Task: estimate the r2SCAN+rVV10 shifted to the HSE06 gap result for RbCu$_2$I$_3$ in Pnma, no. 62.
Answer: refractive index along the a axis at 589 nm 2.13, real part of the refractive index for E ∥ b at 589 nm 2.08 and n (E ∥ c, λ = 589 nm) 2.18

Task: estimate the r2SCAN+rVV10 shifted to the HSE06 gap result for KAgUS3 in Cmcm.
Answer: refractive index along the a axis at 589 nm 2.62, real part of the refractive index for E ∥ b at 589 nm 2.21 and n (E ∥ c, λ = 589 nm) 2.67

Q: What does r2SCAN shifted to the HSE06 gap give for AgCrSnSe$_3$ in Cmcm, no. 63?
A: The refractive index along the a axis at 589 nm is 4.00, the real part of the refractive index for E ∥ b at 589 nm is 4.10 and the n (E ∥ c, λ = 589 nm) is 4.29.

Q: What does r2SCAN shifted to the HSE06 gap give for Cu4Mg2V6O21 in P1?
A: The 589 nm refractive index along an indicatrix axis inclined at 46° to a is 1.93, the refractive index at 589 nm in a direction 41° from the b axis is 2.13 and the n(589 nm) at 19° from c is 2.13.